Calculated properties

With r2SCAN, we obtain for Ca4Pd3Si13 in P4mm a conventional cell volume of 355.0 Å³ and a number of formula units Z of 1.
With PBE, we obtain for BaFeCO₂ in P4/mmm a unit cell volume of 65.20 Å³, a number of atoms in the cell of 5 and a volume per atom of 13.04 Å³.
Calculations on CuBC₄N₄ in P4̄3m with rev-vdW-DF2 yield a unit cell volume of 157.6 Å³, a number of atoms in the cell of 10 and a volume per atom of 15.76 Å³.
With MACE-MPA-0 (machine-learned potential), we obtain for Ba₂HgAs₂ in Cmc2₁ a volume of the conventional unit cell (20 atoms) of 671.4 Å³.